Calculated properties

We ran DFT (r2SCAN) on YSc2AlS6 (space group R3) (at 300 K) and found that its frequency below which heat is carried in 100 nm grains (50%) is 65 cm-1 and its frequency below which heat is carried in 100 nm grains (90%) is 190 cm-1.

When S(Se) in BaSe3 (space group P-421m, #113) (4e position (0.19, 0.69, 0.48), grown under conditions most conducive to this defect) is calculated with r2SCAN+rVV10 with HSE06 band edges, the formation energy with Fermi level at valence band top (charge 0) is 0.07 eV and the formation energy with Fermi level at valence band top (charge -2) is 3.92 eV.